First-principles data

With PBE+D3(BJ), we obtain for GeSSe (P3m1) a volume of the conventional unit cell (3 atoms) of 62.05 Å³ and a volume per atom of 20.68 Å³.

Calculations on Fe5Co3 (No. 229) with SevenNet-l3i5 (machine-learned potential) yield a volume of the conventional unit cell of 172.8 Å³, a number of atoms in the cell of 16 and a volume per atom of 10.80 Å³.

Calculations on Li2NiP2 (No. 71) with DFT (r2SCAN) yield a volume of the conventional unit cell (Z = 2) of 139.8 Å³.

Calculations on UCoSb2 (No. 129) with MS0 (remark: not the ground state) yield a volume of the conventional unit cell of 164.3 Å³, a number of atoms in the cell of 8 and a volume per atom of 20.54 Å³.

With DFT (r2SCAN), we obtain for Zr4FeCo (I422) a volume of the conventional unit cell of 225.1 Å³ and a number of formula units Z of 2.

Calculations on Ru2Os4B7H (No. 194) with DFT (PBEsol) yield a volume of the conventional unit cell of 260.4 Å³ and a number of formula units Z of 2.

With rVV10, we obtain for Mo2S3Te (No. 156) a volume of the conventional unit cell of 121.7 Å³, a number of formula units Z of 1 and a volume per atom of 20.29 Å³.

With MACE-MPA-0 (machine-learned potential), we obtain for VTaGe (P-62m) a volume of the conventional unit cell (9 atoms) of 136.5 Å³ and a volume per atom of 15.16 Å³.

With PET-OMAD-S (machine-learned potential), we obtain for GeSe2O6 (No. 14) a volume of the conventional unit cell of 251.3 Å³ and a number of atoms in the cell of 18.

Calculations on Ca7La16BeSn8O48 (No. 146) with hybrid DFT (HSE06) yield a volume of the conventional unit cell (hexagonal axes) of 3420 Å³ and a number of atoms in the cell of 240.

Calculations on Ca10Ge16B6O51 (No. 32) with PBE0 yield a volume of the conventional unit cell (Z = 2) of 1887 Å³.

Calculations on sc arsenic with DFT (PBE) yield a volume of the conventional unit cell (1 atom) of 20.46 Å³.

With vdW-DF3-opt2, we obtain for Mg2Zn4Se4TeS (No. 8) a volume of the conventional unit cell of 584.2 Å³ and a number of atoms in the cell of 24.

Calculations on VFe4 (No. 69) with DFT (PBEsol) yield a volume of the conventional unit cell (Z = 4) of 222.9 Å³.

With hybrid DFT (HSE06), we obtain for Y2Al3 (Cmcm) a volume of the conventional unit cell (20 atoms) of 445.9 Å³.

Calculations on V3Te4 (No. 12) with DFT (PBEsol) yield a volume of the conventional unit cell of 294.6 Å³, a number of formula units Z of 2 and a volume per atom of 21.04 Å³.

Calculations on In4AlPSb4 (No. 160) with DFT (PBEsol) yield a volume of the conventional unit cell (hexagonal axes) of 947.1 Å³ and a number of formula units Z of 3.

Calculations on Zr3Tl (Pm-3m) with r2SCAN+rVV10 yield a volume of the conventional unit cell of 88.44 Å³ and a number of atoms in the cell of 4.

Calculations on Li4NCl (No. 166) with DFT (PBE) yield a volume of the conventional unit cell (hexagonal axes) of 233.7 Å³, a number of formula units Z of 3 and a volume per atom of 12.99 Å³.

With DFT (r2SCAN), we obtain for Dy4Hg (No. 139) a volume of the conventional unit cell of 290.3 Å³ and a number of formula units Z of 2.

With GFN1-xTB (tight binding), we obtain for WMo3S6Se2 (No. 156) (remark: doubtful: it relaxed to a cell whose proportions differ from the given one's by over 8%) a volume of the conventional unit cell of 216.1 Å³ and a number of formula units Z of 1.

Calculations on W2GaC (R3m) with PET-OMAD-S (machine-learned potential) yield a volume of the conventional unit cell (hexagonal axes, Z = 3) of 154.8 Å³.

With PET-OMAD-S (machine-learned potential), we obtain for In2Ga5Sb7 (No. 119) a volume of the conventional unit cell of 845.3 Å³ and a number of formula units Z of 2.

Calculations on MgAgO2 (Cmmm) with MS0 yield a volume of the conventional unit cell (Z = 4) of 188.4 Å³ and a volume per atom of 11.78 Å³.